DFT results

TmGdCo$_{12}$P$_{7}$ (P$\bar{6}$, No. 174) by PBE+U => unit cell volume (Z = 1) 251.4 Å³, volume per atom 11.97 Å³
scheelite-type strontium molybdate by HSE06 => unit cell volume (Z = 4) 354.0 Å³, volume per atom 14.75 Å³
MnNbCl6 (R-3) by r2SCAN+U+rVV10 => unit cell volume (hexagonal axes) 552.7 Å³, number of formula units Z 3
FeAuF$_{6}$ (R$\bar{3}$, No. 148) by r2SCAN+rVV10 (remark: doubtful: it relaxed to a cell whose proportions differ from the given one's by over 8%) => unit cell volume (hexagonal axes) 308.3 Å³, number of formula units Z 3, volume per atom 12.85 Å³
Sc$_{3}$ZrGaSi$_{2}$Te (Cmcm, No. 63) by r2SCAN+rVV10 => unit cell volume (32 atoms) 641.6 Å³
strontium peroxide (I4/mmm, No. 139) by vdW-DF2 => unit cell volume 90.36 Å³, number of atoms in the cell 6, volume per atom 15.06 Å³
CsSi17P3 (Pmmn) by r2SCAN+rVV10 => unit cell volume 901.7 Å³, number of formula units Z 2
magnesium boron nitride (P4/mmm, No. 123) by PBEsol => unit cell volume 74.72 Å³, number of formula units Z 1, volume per atom 10.67 Å³
TiNb$_{2}$TaC$_{4}$ (P2/m, No. 10) by MACE-MPA-0 (machine-learned potential) => unit cell volume 88.39 Å³, number of formula units Z 1, volume per atom 11.05 Å³
Hf$_{4}$O (Cmce, No. 64) by r2SCAN => unit cell volume 364.8 Å³, number of formula units Z 4
CSi3 (Cmcm) by GFN1-xTB (tight binding) => unit cell volume 258.1 Å³, number of formula units Z 4, volume per atom 16.13 Å³
Rb2AgBi (Cmcm) by HSE06 => unit cell volume (16 atoms) 649.6 Å³
Ag$_{3}$Tl$_{3}$TeSe$_{5}$ (Cm, No. 8) by PET-MAD-S 1.6 (machine-learned potential) => unit cell volume (Z = 2) 580.7 Å³
potassium metasilicate (Cmc2$_{1}$, No. 36) by r2SCAN (remark: doubtful) => unit cell volume (24 atoms) 396.2 Å³
Na$_{5}$(CN$_{2}$)$_{2}$(N$_{3}$) (I4/mmm, No. 139) by r2SCAN => unit cell volume 365.7 Å³, number of atoms in the cell 28
La2CoRu2Ni (C2/m) by MACE-MPA-0 (machine-learned potential) => unit cell volume (Z = 2) 214.6 Å³
α-tellurium dioxide by PBEsol => unit cell volume (Z = 4) 176.1 Å³, volume per atom 14.67 Å³
YSc$_{2}$Al$_{2}$N$_{5}$ (R3m, No. 160) by SevenNet-0 (machine-learned potential) => unit cell volume (hexagonal axes) 328.8 Å³, number of formula units Z 3, volume per atom 10.96 Å³
ordered Sn$_{0.5}$Ge$_{0.5}$ (P$\bar{3}$m1, No. 164) by SCAN => unit cell volume (8 atoms) 230.4 Å³
magnesium aluminate (Imma, No. 74) by PBEsol => unit cell volume 261.5 Å³, number of atoms in the cell 28
AgFe$_{2}$Co$_{3}$O$_{8}$ (R3m, No. 160) by PBE+U => unit cell volume (hexagonal axes) 442.7 Å³, number of formula units Z 3, volume per atom 10.54 Å³
Mg$_{2}$Zn$_{3}$Cd$_{3}$O$_{8}$ (Pm, No. 6) by r2SCAN => unit cell volume (16 atoms) 214.8 Å³
W$_{4}$Cr$_{9}$ (R$\bar{3}$m, No. 166) by r2SCAN+rVV10 => unit cell volume (hexagonal axes) 498.2 Å³, number of formula units Z 3, volume per atom 12.77 Å³
PdSn$_{4}$ (Ccce, No. 68) by r2SCAN => unit cell volume (20 atoms) 484.0 Å³
YGaSi2O7 (C2) by PBEsol => unit cell volume 250.2 Å³, number of formula units Z 2, volume per atom 11.37 Å³
Mo (Im-3m) by PBE => unit cell volume (2 atoms) 31.49 Å³
Sc$_{4}$CSe$_{3}$ (Cmmm, No. 65) by TM => unit cell volume 292.0 Å³, number of formula units Z 2
Rb$_{2}$Li$_{2}$ThO$_{4}$ (C2/m, No. 12) by r2SCAN0 => unit cell volume 305.2 Å³, number of atoms in the cell 18
GaNb$_{4}$Se$_{8}$ (R3m, No. 160) by r2SCAN => unit cell volume (hexagonal axes, 39 atoms) 869.3 Å³
MgCd$_{2}$ZnTe$_{4}$ (P3m1, No. 156) by r2SCAN => unit cell volume (8 atoms) 265.5 Å³
magnesium metasilicate (R32, No. 155) by PET-OMAD-S (machine-learned potential) => unit cell volume (hexagonal axes, Z = 6) 262.2 Å³, volume per atom 8.739 Å³
vanadium (Fd$\bar{3}$m, No. 227) by PET-OMat-S (machine-learned potential) => unit cell volume 332.9 Å³, number of atoms in the cell 24